Simulation summary

When NaCuCdS2 in No. 156 is calculated with GGA-PBEsol, the volume per atom is 19.6 Å³ per atom.
We ran r²SCAN on Ca3Cu4Sn7 in No. 12 and found that its volume per atom is 22.4 Å³ per atom.
We ran r²SCAN on InAlN2 in No. 160 and found that its volume per atom is 12.9 Å³ per atom.
When Pd4Te3Br4 in P-1 is calculated with r²SCAN+rVV10, the volume per atom is 26.9 Å³ per atom.
When C9H11N3S2 in No. 2 is calculated with r²SCAN+rVV10, the volume per atom is 10.0 Å³ per atom.
When InAl2C in P63/mmc (at 4 GPa) is calculated with PBEsol+D3(BJ), the volume per atom is 13.8 Å³ per atom.
We ran r²SCAN+rVV10 on CuIn5Te8 in C2 and found that its volume per atom is 34.0 Å³ per atom.
When Ca2Ni4AlP3 in No. 115 is calculated with r²SCAN, the volume per atom is 14.5 Å³ per atom.